Simulation summary

r2SCAN meta-GGA predicts that a (11-1) slab of hafnium sulfide (Hf5S8) (C2/m) (2 S termination above 2 Hf) has an isotropic surface stress f (tensile positive) of 0.5 N/m.

r2SCAN meta-GGA predicts that the (10-1) surface of Sc2Se3 (C2/m) (ending in Sc2Se3 over Sc2Se3) has an isotropic surface stress f (tensile positive) of 0.9 N/m.

r2SCAN meta-GGA predicts that the ψ-In2Au3(0001) surface (In termination above Au) has an isotropic surface stress f (tensile positive) of 1.4 N/m.

r2SCAN meta-GGA predicts that a (105) slab of Ba3Sn2 intermetallic (P4_32_12) (BaSn termination above Ba2Sn) has an isotropic surface stress f (tensile positive) of 0.3 N/m.

r2SCAN meta-GGA predicts that the (010) surface of ZrSi2 (Fddd) (ending in Si over Zr) has an isotropic surface stress f (tensile positive) of 1.7 N/m.

r2SCAN meta-GGA predicts that the tetragonal CrB(101) surface (I4_1/amd) (Cr termination above B and Cr) has an isotropic surface stress f (tensile positive) of 0.5 N/m.

r2SCAN meta-GGA gives a (0001) slab of Y5Sn3 intermetallic (P6_3/mcm) (half a layer of Y termination above Y3Sn3) an isotropic surface stress f (tensile positive) of 0.5 N/m.

r2SCAN meta-GGA predicts that the (110) surface of Ti5NbO12 (C2/m) (ending in O over O and 2 Ti) has an isotropic surface stress f (tensile positive) of -1.1 N/m.